Simulation summary

* monoclinic La₄N₂Se₃ (C2/c): DFT (PBEsol) unit-cell volume 882.6 Å³, number of formula units Z 4
* orthorhombic Sn₄SeTe₃ (Pmmm): HSE06 hybrid DFT unit-cell volume 247.2 Å³, number of formula units Z 1
* Ga2AlSb3 (I-4m2): PET-OMAD-S+D3(BJ) (machine-learned potential) unit-cell volume 332.8 Å³, number of atoms in the cell 12
* orthorhombic CaRuO₄ (Pbcn): r2SCAN meta-GGA unit-cell volume 315.6 Å³, number of formula units Z 4